DFT results

DFT (PBEsol) gives AuSi₄Sb₂ (space group C2/m, monoclinic) (+2% isotropic strain within the (001) plane) a density of states within about 0.2 eV of the Fermi level of 0.420 states/eV per atom, an energy relative to the unstrained cell of 8.209 meV/atom and a mean in-plane stress, positive in tension of 2.873 GPa.
DFT (r2SCAN) gives La₂Rh₄CuBi₃ (space group P4̄m2, tetragonal) a density of states within about 0.2 eV of the Fermi level of 0.553 states/eV per atom.
vdW-DF-C09 gives Pd₂Au₃In₂ (space group C2/m, monoclinic) a density of states within about 0.2 eV of the Fermi level of 0.300 states/eV per atom.
DFT (PBEsol) predicts that Zr₃IrNi₂Zn₃ (space group P6̄2m, hexagonal) (remark: doubtful: the average over energy may be far from the value at the Fermi level itself, and can even change the other way) has a density of states within about 0.2 eV of the Fermi level of 0.710 states/eV per atom.
AM05 gives Re₅Al (space group Cmmm, orthorhombic) a density of states within about 0.2 eV of the Fermi level of 0.957 states/eV per atom.
DFT-LDA gives the (100) surface of SrTiIr (space group P4/nmm) (10.7 Å film) a density of states within about 0.2 eV of the Fermi level of 1.167 states/eV per atom.
DFT (r2SCAN) predicts that FeNi2Ga (space group P4/mmm) (at 5 GPa) has a density of states within about 0.2 eV of the Fermi level of 0.510 states/eV per atom, a mean Fermi velocity of 3.772 10⁵ m/s, a spin polarisation near the Fermi level of -31.23 % and a largest spin moment on one atom of 2.935 μB.
PBEsol+SOC predicts that PuZn₂ (space group Fd3̄m, cubic) has a density of states within about 0.2 eV of the Fermi level of 1.710 states/eV per atom, a largest spin moment on one atom of 4.778 μB and a largest orbital moment on one atom, in size of 2.100 μB.